Simulation summary

crystal & space group & system & theory & remark & result \\
\hline
(NH4)2CuF4·2H2O & C2/c & - & r2SCAN+rVV10 & - & energy separation to the next valence band of the same spin 0.00 eV \\
(112)-oriented tetragonal Rh$_2$TiAl surface & I4/mmm, tetragonal & top layer Rh$_2$TiAl, then Rh$_2$TiAl & r2SCAN meta-GGA & - & γ$_{surf}$ 1.9 J/m² \\
tetragonal MnFe$_8$ & I4/mmm, tetragonal & neutral missing iron atom (VFe), site 8h at 0.33 0.33 0, Fe-rich & r2SCAN meta-GGA & - & formation energy before relaxation 1.97 eV; total magnetic moment change ΔM -2.4 Bohr magnetons \\
hexagonal Lu$_5$Ni$_{19}$B$_6$ & P6/mmm, hexagonal & - & r2SCAN meta-GGA & - & formation energy per atom -0.5 eV per atom \\
ilmenite-type CuVO$_3$ & R$\bar{3}$, rhombohedral & - & r2SCAN + spin-orbit coupling & The undoped crystal's own electrons and holes change the coefficient by 10 μV/K or more up to 10¹⁹ per cm³ at 600 K and up to 10²⁰ at 900 K, and the second set's often at heavier doping and lower temperature too. Those values, of which some even have their sign reversed, hang on the gap, and on giving electrons and holes the same relaxation time. r2SCAN usually makes a gap too narrow. HSE06 gives these bands a gap of 1.43 eV & intrinsic conductivity per unit relaxation time (σ/τ) at T = 600 K 0.036 ×10¹⁸ per Ω m s; intrinsic conductivity per unit relaxation time (σ/τ) at T = 900 K 0.48 ×10¹⁸ per Ω m s \\
rhombohedral HoZnPO & R$\bar{3}$m, rhombohedral & - & HSE06 hybrid DFT & 4f levels left out & calculated bandgap 1.9 eV \\
C4 Sc1 Ta1 W2 & No. 166 & dilute-limit Cu incorporation & r2SCAN meta-GGA & - & copper heat of solution 1.45 eV; Cu solution enthalpy at saturation 1.45 eV; Cu impurity relaxation volume Ω$_{rel}$ 2.9 Å3; heat of solution at saturation minus that from the element 0.00 eV \\
IrAsO4 & I41md & - & DFT (PBEsol) & - & net magnetization 0.0 μB per atom \\
tetragonal VMoTaO$_6$ & P4$_2$nm, tetragonal & - & HSE06 hybrid DFT & not the ground state & net magnetization 0.4 μB per atom \\
rhombohedral gallium germanium telluride & R$\bar{3}$m, rhombohedral & missing tellurium atom (VTe) & r2SCAN+rVV10 with HSE06 band edges & - & ZPL energy for hole capture by the -1 charge state 0.47 eV; reorganization energy for hole capture by the q = -1 defect 0.41 eV; avg. phonon energy (h⁺ capture at q = -1) 10 meV; lower-bound Huang-Rhys factor for capture of a hole by the defect with charge -1 39.3; classical activation energy for non-radiative capture of a hole by the defect with charge -1 0.00 eV \\
hexagonal YNiAs & P6$_3$/mmc, hexagonal & gap: HSE06, wavelength: 365, period: 100, width: 30, height: 150 & Meep, on PBEsol & - & extinction ratio of the wire grid at 365 nm 23.8 dB; wire-grid polarizer transmittance at 365 nm 67 % \\
Mg2IrGa6 & P-3m1 & - & r2SCAN meta-GGA & - & 450 nm reflectance 56 %; 550 nm reflectance 61 %; 633 nm reflectance 62 %; 650 nm reflectance 64 % \\
cubic Pb$_3$P$_4$ & P$\bar{4}$3m, cubic & - & PET-OMat-S (machine-learned potential) & without LO-TO splitting & ω$_{max}$(Γ) 275 1/cm \\
monoclinic BaAgS$_5$ & C2/c, monoclinic & - & r2SCAN+rVV10 & - & ε$_2$^inter(3 eV) 2.8; ε$_2$^inter(5 eV) 5.1 \\
orthorhombic Zr$_8$VSn$_2$ & Immm, orthorhombic & - & r2SCAN meta-GGA & - & elastic modulus c$_{44}$ 33.2 GPa; elastic modulus c$_{55}$ 48.5 GPa; elastic modulus c$_{66}$ 51.1 GPa \\
hexagonal Hf$_3$V$_2$Ge$_3$ & P6$_3$/mcm, hexagonal & - & r2SCAN meta-GGA & - & V/N 17 Å3/atom \\
C4H6N2S2Sn & Pmmn & - & HSE06+D3 & - & calculated lowest direct band-gap energy E$_{dir}$ 5.063 eV \\
(010)-oriented orthorhombic magnesium cyanamide surface & Pnma, orthorhombic & 8.1 Å film & HSE06 hybrid DFT & - & mean nearest-neighbour distance 1.440 Å; film thickness t from the outermost nuclear positions 6.662 Å; minimum atomic pair distance r$_{min}$ 1.213 Å \\
rhombohedral manganese metagermanate & R32, rhombohedral & - & rigid-ion Morse (force field) & not the ground state; without LO-TO splitting & ω$_{max}$(Γ) 847 1/cm \\
trigonal Ac$_2$GeCl$_2$ & P$\bar{3}$m1, trigonal & at 300 K & r2SCAN+rVV10 & - & lattice thermal conductivity 2.7 W/mK; lattice contribution to thermal conductivity in the isotopically pure limit 2.7 W/mK; polycrystalline lattice thermal conductivity (100 nm grain size) 1.7 W/mK; thermal diffusivity of the lattice 2.1 mm²/s; heat capacity at constant volume (C$_v$) 1.28 MJ/(m³ K); specific-heat-weighted anharmonic phonon linewidth in percent of frequency 2.4 \\
CsScSnI6 & P312 & - & HSE06 hybrid DFT & - & calculated E$_g$ (direct) 3.00 eV; calculated E$_{gap}$ with SO coupling 2.80 eV; calculated min. direct gap (incl. SOC) 2.83 eV \\
hexagonal lanthanum oxysulfide & - & - & PBE0 & - & calculated bandgap 4.8 eV \\
fluorite calcium fluoride & - & lanthanum-yttrium pair (LaCa–YCa) & HSE06 hybrid DFT & the host may rearrange around La_Ca–Y_Ca(0) & binding energy E$_b$ (neutral defects, isolated defects minus complex) 1.06 eV \\
Sr6ZnGa & Cmmm & - & SevenNet-l3i5 (machine-learned potential) & - & incompressibility 17 GPa \\
hexagonal cadmium selenide & P6$_3$mc, hexagonal & nitrogen atom occupying a selenium lattice site (NSe), site 2b at 1/3 2/3 0.44, in the growth that favours it most & r2SCAN+rVV10 with HSE06 band edges & - & formation energy in the -1 charge state with the Fermi level at the valence band maximum 3.75 eV \\
monoclinic Ni$_2$PdPt$_2$ & C2/m, monoclinic & - & r2SCAN + spin-orbit coupling & - & orbital moment μ$_L$ of Pt for b-axis magnetisation 0.101 Bohr magnetons \\
Cs3Dy3PaS8 & R-3m & - & r2SCAN+rVV10 & 4f levels left out & energy above the convex hull 2 meV per atom; ρ$_{calc}$ 4.98 g/cm3; total magnetic moment μ$_{tot}$ excluding 4f electrons 0.00 μB per formula unit; ΔH$_f$ (incl. SOC) -2.117 eV per atom \\
rhombohedral ordered Mg$_{0.25}$Cd$_{0.75}$S$_{0.25}$Te$_{0.75}$ & R3m, rhombohedral & neutral missing tellurium atom (VTe) (next to 1 Cd and 3 Mg), 32-atom cell, from the pure elements & DFT (PBEsol) & - & ΔE$_f$ 2.9 eV \\
orthorhombic YCuAl$_2$ & Cmcm, orthorhombic & - & r2SCAN meta-GGA & - & incompressibility 90 GPa \\
monoclinic Sr$_2$PbTeO$_6$ & C2/m, monoclinic & - & HSE06 hybrid DFT & with spin-orbit coupling & decomposition energy (negative if stable) 45 meV per atom \\
orthorhombic SrNi$_2$Ge & Pmmn, orthorhombic & - & r2SCAN meta-GGA & - & elastic modulus c$_{11}$ 195 GPa; elastic modulus c$_{12}$ 47.4 GPa; elastic modulus c$_{13}$ 32.5 GPa; elastic modulus c$_{22}$ 112 GPa; elastic modulus c$_{23}$ 47.9 GPa; elastic modulus c$_{33}$ 106 GPa \\
GaZrMoO6 & P42nm & - & r2SCAN+U & - & energy separation to the next valence band of the same spin 0.69 eV \\